DFT results

Y2C3 in I-43d by DFT-PBEsol → conventional cell volume 537.4 Å³, number of atoms in the cell 40, volume per atom 13.43 Å³
AsGa$_3$In$_3$P$_3$Sb$_2$ in Cm by PET-MAD-S 1.6 (machine-learned potential) → unit cell volume (Z = 2) 624.5 Å³
InNSc$_2$Y in P4/mmm by DFT-r2SCAN → cell volume V (5 atoms) 96.30 Å³
ErZnKH6 in P3m1 by DFT-PBEsol (remark: not the ground state) → unit-cell volume (9 atoms) 88.70 Å³, volume per atom 9.855 Å³
wurtzite aluminum arsenide in P6$_3$mc by GFN1-xTB (tight binding) → volume of the conventional unit cell (4 atoms) 86.76 Å³
CrTa$_2$V$_3$ in R$\bar{3}$m by DFT-r2SCAN → conventional cell volume (hexagonal axes) 262.9 Å³, number of formula units Z 3, volume per atom 14.60 Å³
AgHf in P4/nmm by DFT-PBEsol → unit-cell volume 75.33 Å³, number of atoms in the cell 4
K5NaSb2 in P3m1 by MS2 → cell volume (8 atoms) 327.1 Å³
Nb2CSeS in P321 by r²SCAN+rVV10 → unit cell volume (70 atoms) 1202 Å³
Li$_2$MoS$_4$ in I$\bar{4}$2m by DFT (LDA) → unit cell volume (Z = 2) 303.4 Å³
SiTe$_2$ (silicon ditelluride) in Ibam by rVV10 → unit cell volume 415.0 Å³, number of atoms in the cell 12, volume per atom 34.59 Å³
Ag$_3$InSn$_2$ in Cmcm by DFT-PBEsol → unit cell volume 518.1 Å³, number of formula units Z 4
Cu$_2$LaSi$_2$Y in P$\bar{3}$m1 by DFT-r2SCAN → volume of the unit cell 119.9 Å³, number of formula units Z 1
NiPdZn$_{10}$ in Imm2 by DFT-HSE06 → unit cell volume (24 atoms) 336.7 Å³
Ga$_5$Zr$_3$ in Pmmm by r²SCAN+SOC → unit cell volume 144.0 Å³, number of atoms in the cell 8
AlCu$_2$GaO$_4$ in P$\bar{3}$m1 by MACE-MPA-0 (machine-learned potential) → unit cell volume 86.90 Å³, number of formula units Z 1